Calculations on HfZr3N4 (Pm-3m) (spin-orbit: if heavy) with the Boltzmann equation for a metal (on r2SCAN's electron-phonon coupling, with PBEsol's spin-orbit correction) yield a phonon-limited electrical resistivity at 300 K of 14.91 μΩ-cm, a lowest principal value of ρe-ph at 300 K from r2SCAN with any correction for spin-orbit interaction of 14.91 μΩ-cm, a resistivity anisotropy ρ_max/ρ_min (r2SCAN, with any spin-orbit correction) of 1.00, an electron MFP at 300 K (r²SCAN, incl. SOC correction if any) of 4.7 nm, an electron Drude lifetime τD at T = 300 K from r2SCAN, with spin–orbit correction if any of 4.2 fs and a ρ(300 K) for 8 nm × 8 nm wire (r2SCAN, SOC-corrected where applicable) of 21.3 μΩ-cm.